Computed values

crystal; symmetry; functional; energy above hull [meV/atom]; cohesive energy [eV/atom]; states at Fermi level [per eV per atom]; unenhanced Sommerfeld coefficient [mJ/(mol K²)]; density [g/cm³]; formation energy with spin-orbit coupling [eV/atom]
WNi6Rh2; C2/m; r²SCAN; 64; 5.23; 0.92; 19.53; 11.53; -0.034